Calculated properties

At the anisotropic Eliashberg theory in r²SCAN level, Ga2MgY2 in P4/mbm shows a T_c (anisotropic Eliashberg, r2SCAN, any SOC correction included) of 0.3 K.
At the anisotropic Eliashberg theory in r²SCAN level, Al2Ru2LaB in P4/mmm shows a T_c (anisotropic Eliashberg, r2SCAN, any SOC correction included) of 0.0 K.
According to anisotropic Eliashberg theory in r²SCAN, CuSiP2 in I-42d (spin-orbit: if heavy) has a T_c (anisotropic Eliashberg, r2SCAN, any SOC correction included) of 4.0 K.
At the anisotropic Eliashberg theory in r²SCAN level, Sc2NbC3 in Immm (spin-orbit: if heavy) shows a T_c (anisotropic Eliashberg, r2SCAN, any SOC correction included) of 1.5 K.
According to anisotropic Eliashberg theory in r²SCAN, AlTi2B2 in P-6m2 (spin-orbit: if heavy) has a T_c (anisotropic Eliashberg, r2SCAN, any SOC correction included) of 0.0 K.
At the anisotropic Eliashberg theory in r²SCAN level, Y4Cu2Cd3 in P2/m shows a T_c (anisotropic Eliashberg, r2SCAN, any SOC correction included) of 1.0 K.